DFT results

Compound & Space group & Functional & Remark & Maximum zone-center phonon frequency (no LO-TO splitting) [cm-1] \\
\hline
cubic Sr$_{2}$ZrSnO$_{6}$ & Fm-3m & r²SCAN & has imaginary modes; without LO-TO splitting & 842 \\
Cs₂US₄ & #139 & r2SCAN+D4 & without LO-TO splitting & 353 \\
orthorhombic HfZr$_{2}$TiN$_{4}$ & Pmmm & PBEsol & without LO-TO splitting & 586 \\
orthorhombic Sr$_{2}$IrPdN$_{2}$ & Pmmm & MACE-MPA-0 (machine-learned potential) & without LO-TO splitting & 599 \\